Within PBE, TmMo₂Ni₁₀ (space group Immm) is found to have a unit cell volume of 327.3 Å³ and a number of formula units Z of 2.

Within AM05, MgZr₃Au₂NiAl₂ (space group Amm2) is found to have a unit cell volume (Z = 2) of 319.5 Å³.

Y₆ZnTe₅ (space group C2/m) was studied in r2SCAN+rVV10, where its unit cell volume (24 atoms) equals 686.2 Å³.

CdHgSTe (space group R3m) was studied in r2SCAN, where its unit cell volume (hexagonal axes, 12 atoms) equals 365.4 Å³.

zirconium trisulfide (ZrS₃) (space group P2₁/m) was studied in r2SCANh, where its unit cell volume (8 atoms) equals 173.1 Å³.

Within vdW-DF-cx, alpha-NaFeO2-type KBiSe₂ is found to have a unit cell volume (hexagonal axes) of 358.9 Å³, a number of atoms in the cell of 12 and a volume per atom of 29.91 Å³.

Within rVV10, W₂Se₃Te (space group Imm2) is found to have a unit cell volume of 546.8 Å³, a number of formula units Z of 4 and a volume per atom of 22.78 Å³.

Within HSEsol, zinc-blende indium(III) phosphide is found to have a unit cell volume of 200.3 Å³, a number of formula units Z of 4 and a volume per atom of 25.04 Å³.

Within r2SCAN, HfPtGe (space group P6₃mc) is found to have a unit cell volume of 106.2 Å³, a number of formula units Z of 2 and a volume per atom of 17.70 Å³.

Mg₂Cd₃Se₅ (space group I-4m2) was studied in HSE06, where its unit cell volume equals 558.6 Å³ and its number of formula units Z equals 2.

La₃Y₃Hg₃Mg₂Al (space group Imm2) was studied in MACE-MPA-0 (machine-learned potential), where its unit cell volume equals 674.2 Å³ and its number of atoms in the cell equals 24.

Within r2SCAN+rVV10, WRu2Co (space group Pmm2) is found to have a unit cell volume (Z = 2) of 104.8 Å³ and a volume per atom of 13.10 Å³.